orthorhombic PdTaSe₅ [Cmcm, No. 63] by r²SCAN+rVV10 => σ_abs/V for a small spherical nanoparticle in water at λ = 400–700 nm 20 μm²/μm³, σ_abs/V for a small spherical nanoparticle in water at λ = 700–1350 nm 5.0 μm²/μm³
orthorhombic PtPdSrP [Imm2, No. 44] by DFT-r2SCAN => σ_abs/V for a small spherical nanoparticle in water at λ = 400–700 nm 17 μm²/μm³, σ_abs/V for a small spherical nanoparticle in water at λ = 700–1350 nm 9.3 μm²/μm³
monoclinic Pd₂Mg₂Si [C2/c, No. 15] by DFT-r2SCAN => σ_abs/V for a small spherical nanoparticle in water at λ = 400–700 nm 18 μm²/μm³, σ_abs/V for a small spherical nanoparticle in water at λ = 700–1350 nm 4.8 μm²/μm³
cubic Pd₄Ca₃Si₄ [I-43m, No. 217] by DFT-r2SCAN => σ_abs/V for a small spherical nanoparticle in water at λ = 400–700 nm 23 μm²/μm³, σ_abs/V for a small spherical nanoparticle in water at λ = 700–1350 nm 7.0 μm²/μm³
rhombohedral Ti₅CO₂N₂ [R-3m, No. 166] by DFT-r2SCAN => σ_abs/V for a small spherical nanoparticle in water at λ = 400–700 nm 47 μm²/μm³, σ_abs/V for a small spherical nanoparticle in water at λ = 700–1350 nm 2.8 μm²/μm³
Y5RuPd4 [P4/mmm] by DFT-r2SCAN => σ_abs/V for a small spherical nanoparticle in water at λ = 400–700 nm 29 μm²/μm³, σ_abs/V for a small spherical nanoparticle in water at λ = 700–1350 nm 6.0 μm²/μm³
tetragonal Bi₂PdCa [P4/nmm, No. 129] by r²SCAN+rVV10 => σ_abs/V for a small spherical nanoparticle in water at λ = 400–700 nm 30 μm²/μm³, σ_abs/V for a small spherical nanoparticle in water at λ = 700–1350 nm 3.9 μm²/μm³
orthorhombic Ir₂La₃Si₃ [Cmcm, No. 63] by DFT-r2SCAN => σ_abs/V for a small spherical nanoparticle in water at λ = 400–700 nm 16 μm²/μm³, σ_abs/V for a small spherical nanoparticle in water at λ = 700–1350 nm 6.6 μm²/μm³
tetragonal CuPaGeO [P4/nmm, No. 129] by DFT-r2SCAN => σ_abs/V for a small spherical nanoparticle in water at λ = 400–700 nm 24 μm²/μm³, σ_abs/V for a small spherical nanoparticle in water at λ = 700–1350 nm 3.8 μm²/μm³
Ca3CuAl4 [Pmmn] by DFT-r2SCAN => σ_abs/V for a small spherical nanoparticle in water at λ = 400–700 nm 19 μm²/μm³, σ_abs/V for a small spherical nanoparticle in water at λ = 700–1350 nm 5.2 μm²/μm³
tetragonal SnHg₂Cs₂Br₄ [I4/mmm, No. 139] by r²SCAN+rVV10 => σ_abs/V for a small spherical nanoparticle in water at λ = 400–700 nm 13 μm²/μm³, σ_abs/V for a small spherical nanoparticle in water at λ = 700–1350 nm 13 μm²/μm³
orthorhombic GaScSi [Cmcm, No. 63] by DFT-r2SCAN => σ_abs/V for a small spherical nanoparticle in water at λ = 400–700 nm 14 μm²/μm³, σ_abs/V for a small spherical nanoparticle in water at λ = 700–1350 nm 4.9 μm²/μm³
orthorhombic palladium diselenide [Cmce, No. 64] by r²SCAN+rVV10 => σ_abs/V for a small spherical nanoparticle in water at λ = 400–700 nm 14 μm²/μm³, σ_abs/V for a small spherical nanoparticle in water at λ = 700–1350 nm 3.8 μm²/μm³
tetragonal AuRhHf₄ [P4/mmm, No. 123] by DFT-r2SCAN => σ_abs/V for a small spherical nanoparticle in water at λ = 400–700 nm 13 μm²/μm³, σ_abs/V for a small spherical nanoparticle in water at λ = 700–1350 nm 5.5 μm²/μm³
orthorhombic SnZr₃B [Cmcm, No. 63] by DFT-r2SCAN => σ_abs/V for a small spherical nanoparticle in water at λ = 400–700 nm 14 μm²/μm³, σ_abs/V for a small spherical nanoparticle in water at λ = 700–1350 nm 6.4 μm²/μm³
orthorhombic NiNbB₂ [Pnma, No. 62] by DFT-r2SCAN => σ_abs/V for a small spherical nanoparticle in water at λ = 400–700 nm 14 μm²/μm³, σ_abs/V for a small spherical nanoparticle in water at λ = 700–1350 nm 4.2 μm²/μm³
YRu2SiC [Cmcm] by DFT-r2SCAN => σ_abs/V for a small spherical nanoparticle in water at λ = 400–700 nm 14 μm²/μm³, σ_abs/V for a small spherical nanoparticle in water at λ = 700–1350 nm 6.8 μm²/μm³
RhIr2Zn8 [Immm] by DFT-r2SCAN => σ_abs/V for a small spherical nanoparticle in water at λ = 400–700 nm 17 μm²/μm³, σ_abs/V for a small spherical nanoparticle in water at λ = 700–1350 nm 4.6 μm²/μm³
hexagonal TcNbSi [P-62m, No. 189] by DFT-r2SCAN => σ_abs/V for a small spherical nanoparticle in water at λ = 400–700 nm 7.2 μm²/μm³, σ_abs/V for a small spherical nanoparticle in water at λ = 700–1350 nm 4.0 μm²/μm³
trigonal Ni₂LaCaAs₂ [P-3m1, No. 164] by DFT-r2SCAN => σ_abs/V for a small spherical nanoparticle in water at λ = 400–700 nm 20 μm²/μm³, σ_abs/V for a small spherical nanoparticle in water at λ = 700–1350 nm 9.4 μm²/μm³
monoclinic Sc₆PtSe₃S₂ [C2/m, No. 12] by DFT-r2SCAN => σ_abs/V for a small spherical nanoparticle in water at λ = 400–700 nm 28 μm²/μm³, σ_abs/V for a small spherical nanoparticle in water at λ = 700–1350 nm 11 μm²/μm³
tetragonal AlCu₄Zr₅ [P4/mmm, No. 123] by DFT-r2SCAN => σ_abs/V for a small spherical nanoparticle in water at λ = 400–700 nm 18 μm²/μm³, σ_abs/V for a small spherical nanoparticle in water at λ = 700–1350 nm 5.7 μm²/μm³
Y2Cu4AlSi3 [P-4m2] by DFT-r2SCAN => σ_abs/V for a small spherical nanoparticle in water at λ = 400–700 nm 14 μm²/μm³, σ_abs/V for a small spherical nanoparticle in water at λ = 700–1350 nm 7.8 μm²/μm³
orthorhombic AlGa₂Pd [Cmcm, No. 63] by DFT-r2SCAN => σ_abs/V for a small spherical nanoparticle in water at λ = 400–700 nm 8.9 μm²/μm³, σ_abs/V for a small spherical nanoparticle in water at λ = 700–1350 nm 3.6 μm²/μm³
BaSbBr [P21/m] by r²SCAN+rVV10 => σ_abs/V for a small spherical nanoparticle in water at λ = 400–700 nm 22 μm²/μm³, σ_abs/V for a small spherical nanoparticle in water at λ = 700–1350 nm 4.1 μm²/μm³
tetragonal Ag₈Cu [I4/mmm, No. 139] by DFT-r2SCAN => σ_abs/V for a small spherical nanoparticle in water at λ = 400–700 nm 50 μm²/μm³, σ_abs/V for a small spherical nanoparticle in water at λ = 700–1350 nm 0.41 μm²/μm³
monoclinic SnNb₆Ti₂ [C2/m, No. 12] by DFT-r2SCAN => σ_abs/V for a small spherical nanoparticle in water at λ = 400–700 nm 13 μm²/μm³, σ_abs/V for a small spherical nanoparticle in water at λ = 700–1350 nm 3.8 μm²/μm³
tetragonal Au₂AgV [P4/mmm, No. 123] by DFT-r2SCAN => σ_abs/V for a small spherical nanoparticle in water at λ = 400–700 nm 18 μm²/μm³, σ_abs/V for a small spherical nanoparticle in water at λ = 700–1350 nm 3.9 μm²/μm³
orthorhombic Al₂RhLa [Cmcm, No. 63] by DFT-r2SCAN => σ_abs/V for a small spherical nanoparticle in water at λ = 400–700 nm 18 μm²/μm³, σ_abs/V for a small spherical nanoparticle in water at λ = 700–1350 nm 5.9 μm²/μm³
LaCu2InSi [P4/nmm] by DFT-r2SCAN => σ_abs/V for a small spherical nanoparticle in water at λ = 400–700 nm 16 μm²/μm³, σ_abs/V for a small spherical nanoparticle in water at λ = 700–1350 nm 8.1 μm²/μm³
tetragonal AlAuSc₂C [P4/mmm, No. 123] by DFT-r2SCAN => σ_abs/V for a small spherical nanoparticle in water at λ = 400–700 nm 20 μm²/μm³, σ_abs/V for a small spherical nanoparticle in water at λ = 700–1350 nm 7.4 μm²/μm³
W2CoRh [P4/mmm] by DFT-r2SCAN => σ_abs/V for a small spherical nanoparticle in water at λ = 400–700 nm 9.0 μm²/μm³, σ_abs/V for a small spherical nanoparticle in water at λ = 700–1350 nm 3.7 μm²/μm³